{"formula": "NaCuZrTe2S", "sg": "C2/m, No. 12", "xc": "r2SCAN meta-GGA", "conventional cell volume (Z = 4) [Å³]": 587.5, "volume per atom [Å³]": 24.48}
{"formula": "Mg3Pt2Au", "sg": "P4/mmm, No. 123", "xc": "DFT (PBEsol)", "conventional cell volume [Å³]": 95.83, "number of atoms in the cell": 6}
{"formula": "GaGe2Si2As", "sg": "P212121, No. 19", "xc": "r²SCANh", "conventional cell volume (Z = 4) [Å³]": 537.1, "volume per atom [Å³]": 22.38}
{"formula": "Fe6GaTl", "sg": "P4/mmm, No. 123", "xc": "HSE06 hybrid DFT", "remark": "doubtful: it relaxed to a cell whose proportions differ from the given one's by over 8%", "conventional cell volume (8 atoms) [Å³]": 112.8}
{"formula": "BaCoO3", "sg": "Cmcm, No. 63", "xc": "r²SCAN+rVV10", "conventional cell volume [Å³]": 293.9, "number of atoms in the cell": 20}
{"formula": "TaRuN2", "sg": "P-6, No. 174", "xc": "PET-OMat-S (machine-learned potential)", "conventional cell volume [Å³]": 135.4, "number of atoms in the cell": 12}
{"formula": "YScInN3", "sg": "Amm2", "xc": "DFT (PBE)", "conventional cell volume [Å³]": 368.0, "number of atoms in the cell": 24}
{"formula": "MgScAu2", "sg": "Fm-3m", "xc": "r²SCAN-L", "conventional cell volume (16 atoms) [Å³]": 297.3}